Computed values

Calculations on monoclinic wolframite ScNbO₄ with r²SCAN yield an electron Frohlich coupling of 2.99, an electron polaron binding of 268 meV, an electron polaron mass of 4.0 m_e and a mean longitudinal polar phonon of 86 meV. Calculations on Li2ZnGeO4 in Pc with r²SCAN yield an electron Frohlich coupling of 1.51, an electron polaron binding of 121 meV, an electron polaron mass of 0.57 m_e and a mean longitudinal polar phonon of 78 meV. With r2SCAN+rVV10 and r2SCAN, we obtain for Al2BiAs in I-42d an electron Frohlich coupling of 0.071, an electron polaron binding of 2.8 meV, a hole Frohlich coupling of 0.147, a hole polaron binding of 5.8 meV and a mean longitudinal polar phonon of 39 meV. Calculations on orthorhombic Ba₂ZnAs₂ in Ibam with r2SCAN+rVV10 and r2SCAN yield an electron Frohlich coupling of 1.13, an electron polaron binding of 24 meV, an electron polaron mass of 0.60 m_e and a mean longitudinal polar phonon of 21 meV. Calculations on MgO in Fm-3m with r²SCAN yield an electron Frohlich coupling of 1.74, an electron polaron binding of 159 meV, an electron polaron mass of 0.51 m_e, a hole Frohlich coupling of 3.89, a hole polaron binding of 367 meV and a hole polaron mass of 5.9 m_e. Calculations on Rb2Li14Pb3O14 in Immm with r²SCAN yield an electron Frohlich coupling of 2.51, an electron polaron binding of 142 meV, an electron polaron mass of 0.96 m_e and a mean longitudinal polar phonon of 55 meV. Calculations on cubic K₂Sn₂O₃ in I2₁3 with r²SCAN yield an electron Frohlich coupling of 1.88, an electron polaron binding of 93 meV, an electron polaron mass of 1.4 m_e, a hole Frohlich coupling of 0.942, a hole polaron binding of 46 meV and a hole polaron mass of 0.30 m_e. Calculations on La2HfN2Te2 in I4/mmm with r²SCAN yield an electron Frohlich coupling of 1.36, an electron polaron binding of 47 meV, an electron polaron mass of 0.54 m_e, a hole Frohlich coupling of 1.23, a hole polaron binding of 46 meV and a hole polaron mass of 0.57 m_e. Calculations on Ca2LaSbO6 in P21/c with r²SCAN yield an electron Frohlich coupling of 3.69, an electron polaron binding of 201 meV, an electron polaron mass of 2.1 m_e, a hole Frohlich coupling of 5.69 and a mean longitudinal polar phonon of 51 meV. With r2SCAN+rVV10 and r2SCAN, we obtain for tetragonal BaAgTeF in P4/nmm an electron Frohlich coupling of 1.28, an electron polaron binding of 32 meV, an electron polaron mass of 0.38 m_e, a hole Frohlich coupling of 2.41 and a hole polaron binding of 62 meV. Calculations on γ-BaAlF5 in P21 with r²SCAN yield an electron Frohlich coupling of 5.16, an electron polaron binding of 211 meV, an electron polaron mass of 2.2 m_e, a hole Frohlich coupling of 24.3 and a mean longitudinal polar phonon of 38 meV. With r2SCAN+rVV10 and r2SCAN, we obtain for triclinic Tl₂GeS₃ in P1̄ an electron Frohlich coupling of 1.92, an electron polaron binding of 36 meV, an electron polaron mass of 0.67 m_e, a hole Frohlich coupling of 2.28, a hole polaron binding of 43 meV and a hole polaron mass of 1.1 m_e. Calculations on BaSO4 in Pnma with r²SCAN yield an electron Frohlich coupling of 4.11, an electron polaron binding of 151 meV, an electron polaron mass of 1.3 m_e and a mean longitudinal polar phonon of 35 meV. With r²SCAN, we obtain for orthorhombic LaZr₂F₁₁ in Ibam an electron Frohlich coupling of 10.2, a hole Frohlich coupling of 13.9 and a mean longitudinal polar phonon of 57 meV. Calculations on monoclinic (H₃O)₂ZrF₆ in C2/c with r2SCAN+rVV10 and r2SCAN yield an electron Frohlich coupling of 35.8 and a mean longitudinal polar phonon of 80 meV. With r²SCAN, we obtain for trigonal BaZrTeO₆ in P3̄1c an electron Frohlich coupling of 3.38, an electron polaron binding of 180 meV, an electron polaron mass of 1.7 m_e and a mean longitudinal polar phonon of 53 meV. Calculations on orthorhombic Tl₃PbBr₅ in P2₁2₁2₁ with r2SCAN+rVV10 and r2SCAN yield an electron Frohlich coupling of 3.53, an electron polaron binding of 55 meV, a hole Frohlich coupling of 5.58 and a mean longitudinal polar phonon of 15 meV. Calculations on monoclinic BiCrO₄F in C2/m with r²SCAN yield an electron Frohlich coupling of 5.86, a hole Frohlich coupling of 5.23, a hole polaron binding of 254 meV and a mean longitudinal polar phonon of 45 meV. With r2SCAN+rVV10 and r2SCAN, we obtain for orthorhombic GeO in Pca2₁ an electron Frohlich coupling of 1.36, an electron polaron binding of 93 meV, an electron polaron mass of 1.2 m_e, a hole Frohlich coupling of 1.49, a hole polaron binding of 102 meV and a hole polaron mass of 1.4 m_e. Calculations on rhombohedral SrAl₂Sb₂O₇ in R32 with r²SCAN yield an electron Frohlich coupling of 3.46, an electron polaron binding of 173 meV, a hole Frohlich coupling of 4.61, a hole polaron binding of 236 meV and a mean longitudinal polar phonon of 48 meV. With r2SCAN+rVV10 and r2SCAN, we obtain for Ag2InAlTe4 in I-4 an electron Frohlich coupling of 0.199, an electron polaron binding of 4.5 meV, an electron polaron mass of 0.11 m_e, a hole Frohlich coupling of 0.386, a hole polaron binding of 8.8 meV and a mean longitudinal polar phonon of 23 meV. Calculations on monoclinic SrGe₂F₆ in C2/m with r2SCAN+rVV10 and r2SCAN yield an electron Frohlich coupling of 4.27, an electron polaron binding of 188 meV, an electron polaron mass of 2.6 m_e, a hole Frohlich coupling of 11.6 and a mean longitudinal polar phonon of 41 meV. With r²SCAN, we obtain for trigonal CaAl₂Ge₂O₈ in P3̄ an electron Frohlich coupling of 2.32, an electron polaron binding of 150 meV, an electron polaron mass of 0.71 m_e, a hole Frohlich coupling of 10.4 and a mean longitudinal polar phonon of 63 meV. Calculations on Cu2MgSnS4 in I-42m with r²SCAN yield an electron Frohlich coupling of 0.235, an electron polaron binding of 9.1 meV, an electron polaron mass of 0.18 m_e, a hole Frohlich coupling of 0.517, a hole polaron binding of 20 meV and a mean longitudinal polar phonon of 39 meV.